{"formula": "C30H30CoN4O10", "sg": "P-1, no. 2", "xc": "r2SCAN+rVV10", "volume of the unit cell [Å³]": 687.8, "number of formula units Z": 1}
{"formula": "Ca2CdMg3N4", "sg": "P3m1, no. 156", "xc": "r2SCAN+rVV10", "unit cell volume [Å³]": 135.8, "number of atoms in the cell": 10}
{"formula": "Cu3GaSr2", "sg": "P6/mmm, no. 191", "xc": "DFT (r2SCAN)", "volume of the unit cell [Å³]": 275.4, "number of atoms in the cell": 12}
{"formula": "Al2NbZn", "sg": "P4/mmm, no. 123", "xc": "DFT (r2SCAN)", "cell volume [Å³]": 61.24, "number of formula units Z": 1}